When monoclinic NbTiTe$_{4}$ [#10] is calculated with r²SCAN+D4, the volume of the conventional unit cell is 165.8 Å³ and the number of atoms in the cell is 6.
When tetragonal ordered Ga$_{0.5}$Al$_{0.5}$Sb [#115] is calculated with MACE-MPA-0 (machine-learned potential), the volume of the unit cell (4 atoms) is 119.4 Å³ and the volume per atom is 29.85 Å³.
When PtCoCu2Al6 [P3m1] is calculated with EAM (force field), the unit-cell volume (10 atoms) is 158.3 Å³ and the volume per atom is 15.83 Å³.
We ran r²SCAN+rVV10 on CrB-type vanadium monoboride [#63] and found that its cell volume is 71.70 Å³ and its number of formula units Z is 4.
We ran EAM (force field) on PtCuAg2 [P4mm] (remark: doubtful: it relaxed to a cell whose proportions differ from the given one's by over 8%) and found that its unit-cell volume is 60.07 Å³ and its number of formula units Z is 1.
When TmMgGa [P-62m] is calculated with r²SCAN, the volume of the unit cell is 194.3 Å³ and the number of atoms in the cell is 9.
We ran MACE-MPA-0 (machine-learned potential) on trigonal Cu$_{9}$Au$_{2}$Al [#164] and found that its cell volume (Z = 1) is 159.1 Å³.
When Cd2LaTaN4 [I-4m2] is calculated with PBEsol, the cell volume (16 atoms) is 223.7 Å³.
When hexagonal Cu$_{2}$Hf [#191] is calculated with PET-OMat-S (machine-learned potential), the unit-cell volume (Z = 1) is 45.17 Å³.
We ran HSEsol on tetragonal Ti$_{12}$Zr$_{3}$PdPb$_{16}$O$_{48}$ [#99] and found that its conventional cell volume (80 atoms) is 1016 Å³.
When orthorhombic Ga$_{2}$SrBaF$_{10}$ [#44] is calculated with r²SCAN (remark: doubtful), the cell volume V is 439.2 Å³, the number of formula units Z is 2 and the volume per atom is 15.69 Å³.
When hexagonal Al$_{2}$Lu [#191] is calculated with mBEEF, the cell volume V (Z = 1) is 57.55 Å³ and the volume per atom is 19.18 Å³.